crystal	space group	case	functional	remark	result	observed
NiPtGa6	C2/m	-	r2SCAN	-	optical absorption per unit volume of a small spherical particle in water between 400 and 700 nm 15 μm²/μm³; optical absorption per unit volume of a small spherical particle in water between 700 and 1350 nm 3.4 μm²/μm³	-
ZnFeVO4	C2/m	-	r²SCAN+U	-	slope of Eg versus pressure -11.9 meV/GPa; calculated dE_g/d ln V 2.21 eV; calculated rate of change of the minimum vertical gap with the natural logarithm of volume 2.22 eV; volume scaling exponent of the magnetic moment 0.17; bulk modulus −V(∂P/∂V) 186 GPa	-
Mg4Ir2B3	C2/m	-	r2SCAN	-	mean atoms-in-molecules (AIM) charge on Mg 1.60 e; mean atoms-in-molecules (AIM) charge on Ir -2.36 e; mean atoms-in-molecules (AIM) charge on B -0.56 e	-
defect chalcopyrite ZnIn2Te4	-	-	HSEsol	-	volume 32.8 Å3/atom	-
Ho2O2(CN2)	P-3m1	-	r²SCAN shifted to the HSE06 gap	-	long-wavelength refractive index 1.95; electronic dielectric constant 3.80; index of refraction n for 589 nm light 1.98; Δn (long-wavelength limit) 0.328; Δn(589 nm) 0.358; νd 39	-
Y4SnBiSe2	P2/m	-	r²SCAN+rVV10	-	number of 6s electrons per bismuth atom in filled states 1.6; Bi 6s-band center vs. EF (occupied states) -11.38 eV; number of 6p electrons per bismuth atom in filled states 3.8; Bi 6p-band center vs. EF (occupied states) -2.73 eV; number of 4p electrons per selenium atom in filled states 4.7; Se 4p-band center vs. EF (occupied states) -4.85 eV	-
Sc5Pd2As	Fmmm	-	r2SCAN	-	unit cell dimension a 9.708 Å; b-axis lattice constant 9.708 Å; lattice parameter c 13.56 Å	-
Ag2PbSiS2Se2	C2	-	r2SCAN	-	transverse sound velocity vt of the polycrystalline aggregate 1.510 km/s; θD from the mean sound velocity 175.2 K	-
wurtzite CdSe	P63mc	Se on Cd's site	r²SCAN+rVV10 with HSE06 band edges	further charges may be stable	E_ZPL (electron capture, initial charge +1) 1.14 eV; Franck–Condon shift for electron capture at charge +1 0.51 eV; mean energy of the phonons coupled to electron capture by a center of charge +1 19 meV; lower bound on the HR factor for electron capture at charge +1 27.2; classical barrier for electron capture by multiphonon emission at a center of charge +1 0.20 eV; vertical emission energy for radiative electron capture by the +1 state 0.63 eV	-
Pd4CuGa	Cmmm	-	r2SCAN	-	⟨V_Bader⟩(Pd) 15.8 Å3; ⟨V_Bader⟩(Cu) 10.6 Å3; ⟨V_Bader⟩(Ga) 11.0 Å3	-
Ca8La8Co7InNb8O48	P1	-	r²SCAN+U	-	formation energy from the elements -3.04 eV per atom	-
Mg3PN	P21/m	-	r2SCAN	-	volume 17.8 Å3/atom	-
HfIrSb	P-42m	-	PBEsol	-	bulk modulus B 155 GPa	-
Cmcm Fe3Al2Si4(010) on Pnma Sr3GeO(100)	-	-	r²SCAN+rVV10	-	minimum distance across the interface d_min 2.55 Å	-
SrVF5	P21/c	(001) surface, ending in F over F and F, from the bulk band edges	r²SCAN+U	-	surface IP 5.97 eV	-
ZrRuAl2	F-43m	-	PBEsol+DMFT	-	largest screened d-shell local moment in the paramagnetic phase 0.048 μB; largest instantaneous d-shell magnetic moment 1.477 μB	-
Hf3Rh2C2	I4/mmm	-	r2SCAN	-	electric field gradient Vzz at Rh -9.96 ×10²¹ V/m²; electric field gradient asymmetry η at the rhodium nucleus 0.00; electric field gradient Vzz at C 0.98 ×10²¹ V/m²; electric field gradient asymmetry η at the carbon nucleus 0.00	-
LuCr4Am3O12	Pm	-	r²SCAN+U	-	maximum sphere-projected spin moment 5.39 μB	-
Na2Ta4O11	R-3c	-	vdW-DF2	-	formation energy from the elements -3.07 eV per atom	-
Sr2CaSn5	Cmcm	(110) surface, ending in Sn over Sn and 2 Sr	r2SCAN	-	outward shift δz of outer Sn atoms with respect to mid-slab 0.17 Å	-
ferroelectric LiNbO3	-	-	AM05	-	stiffness matrix element C33 225 GPa; stiffness matrix element C44 52.6 GPa; stiffness matrix element C66 66.7 GPa	C33 = 245 GPa (single crystal), C44 = 59.5 GPa (single crystal, constant electric field), C66 = 72.8 GPa (single crystal, congruent composition)
HfGe2	I41/amd	-	r2SCAN	-	ρ 10.07 g/cm^3; decomposition energy ΔEd (compound minus competing phases) -20 meV atom⁻¹; crystal binding energy relative to isolated atoms 5.19 eV per atom; Fermi-level density of states 0.27 per eV per atom	-
LaCuTeS	P21/c	-	r²SCAN with spin–orbit coupling	The undoped crystal's own electrons and holes change the coefficient by 10 μV/K or more up to 10¹⁸ per cm³ at 600 K and up to 10¹⁹ at 900 K, and the second set's often at heavier doping and lower temperature too. Those values hang on the gap, and on giving electrons and holes the same relaxation time. r2SCAN usually makes a gap too narrow. HSE06 gives these bands a gap of 0.87 eV	intrinsic Seebeck coefficient along the least conductive principal axis at 300 K 495 μV/K; intrinsic Seebeck coefficient along the least conductive principal axis at 600 K 282 μV/K; intrinsic Seebeck coefficient along the least conductive principal axis at 900 K 199 μV/K	-
AuGeTe3	R3m	-	r²SCAN+D4	-	ρ 8.37 g/cm^3; decomposition energy ΔEd (compound minus competing phases) 59 meV atom⁻¹; Fermi-level density of states 0.46 per eV per atom	-
K3SiTe3	C2/m	-	r²SCAN+rVV10 shifted to the HSE06 gap	-	lowest photon energy with direct absorption coefficient α_dir ≥ 1 μm⁻¹ 2.92 eV; calculated absorption onset energy minus bandgap 0.29 eV; lowest photon energy with direct absorption coefficient α_dir ≥ 10 μm⁻¹ 3.22 eV; direct contribution to the absorption coefficient at 589 nm 0.00 per μm; maximum theoretical PV efficiency for a 0.5-micrometer-thick absorber (direct absorption only) 4.9 %	-
Ca3P2	Ia-3	-	r²SCAN+rVV10	-	K/μ 2.30; longitudinal elastic wave velocity (vl) 5.82 km/s; shear sound velocity 3.05 km/s; Debye-averaged speed of sound 3.42 km/s; TD 328 K; minimum lattice thermal conductivity κ_min 0.69 W m-1 K-1	-
FeSi0.267Co0.733	Pm-3m	substitutionally disordered alloy	r2SCAN	-	formation energy from the elements -0.15 eV per atom	-
Pt3Se2	R32	-	MACE-MPA-0 (machine-learned potential)	-	lowest zone-centre optic mode frequency (negative when imaginary) 62.17 1/cm	-
AlAs	-	native As interstitial, in the growth that favours it most	r²SCAN with HSE06 band edges	further charges may be stable	E_form (EF at midgap) 3.59 eV	-
BiB2O4F	P32	S dopant on a F site	r²SCAN with HSE06 band edges	-	PL FWHM (300 K, electron capture, initial charge 0) 0.63 eV	-
Y3Sc2Rh3	Cmcm	-	r2SCAN	-	volume 22.1 Å3/atom	-
YPtGa5	P4/mmm	-	r2SCAN	-	Y 4d PDOS at EF (states/eV/Y atom) 0.40; Pt 5d PDOS at EF (states/eV/Pt atom) 0.20; Ga 4s PDOS at EF (states/eV/Ga atom) 0.089; Ga 4p PDOS at EF (states/eV/Ga atom) 0.25	-